[r2SCAN+U] Pb₂VO₉As₂ (#14): ⟨μ_spin(V)⟩ including induced moments = 1 μB
[r2SCAN+U+rVV10] MnTl₂Cl₂F₂ (#139): ⟨μ_spin(Mn)⟩ including induced moments = 5 μB